Computed values

SCAN predicts that CsCl-type RhIn in Pm-3m (-1.6% biaxial strain in the (110) plane) has an electronic density of states near the Fermi level (within about 0.2 eV) of 0.522 states/eV per atom, a mean carrier speed at the Fermi energy of 4.356 10⁵ m/s, a strain energy of 7.909 meV atom⁻¹ and a mean in-plane normal stress in the tension-positive convention of -4.740 GPa.
optB86b-vdW predicts that the (100) surface of CoAlGe in P4/nmm (9.7 Å film) has an electronic density of states near the Fermi level (within about 0.2 eV) of 0.557 states/eV per atom and a max. atomic spin moment m_s of 0.000 μ_B.
OFR2 predicts that the (101̄1) surface of RuRh₄ in R3̄m, rhombohedral (4.6 Å thick film) has an electronic density of states near the Fermi level (within about 0.2 eV) of 1.835 states/eV per atom.
MS-B86bl predicts that Sc2MnCuSi4 in Amm2 has an electronic density of states near the Fermi level (within about 0.2 eV) of 0.454 states/eV per atom, a spin polarization around the Fermi energy of -6.23 % and a max. atomic spin moment m_s of 1.842 μ_B.
PBEsol gives TiMo₃ in Fm3̄m, cubic (at 5 GPa) an electronic density of states near the Fermi level (within about 0.2 eV) of 0.754 states/eV per atom, a mean carrier speed at the Fermi energy of 5.980 10⁵ m/s, a Hill-averaged shear modulus G_H of 81.58 GPa, a Young's modulus (Voigt–Reuss–Hill average) of 221.3 GPa, an elastic stiffness constant C11 of 413.1 GPa and an elastic stiffness constant C12 of 178.8 GPa.
PBEsol predicts that Cu₂AgSn₆ in C2/m, monoclinic (lattice fixed to that of Au₂AgSn₆) (remark: doubtful: the k-mesh, or the interpolation on it, may be too coarse) has an electronic density of states near the Fermi level (within about 0.2 eV) of 0.414 states/eV per atom.
r2SCAN gives the (110) surface of orthorhombic PtSi (4.5 Å thick film) (remark: doubtful) an electronic density of states near the Fermi level (within about 0.2 eV) of 0.374 states/eV per atom.
r2SCAN predicts that TiN in P6̄m2, hexagonal (lattice fixed to that of MoN) has an electronic density of states near the Fermi level (within about 0.2 eV) of 0.247 states/eV per atom, a mean carrier speed at the Fermi energy of 3.517 10⁵ m/s, a spin polarization around the Fermi energy of 3.07 % and a max. atomic spin moment m_s of 0.613 μ_B.